Computed values

Ba2Zn2AsPO [Cm, monoclinic]
functional: r²SCAN
CBM shift per unit temperature at 300 K excluding lattice expansion: -0.04 meV/K
CBM ZPR (fixed lattice): -33 meV
CBM renormalization at 300 K without thermal expansion: -39 meV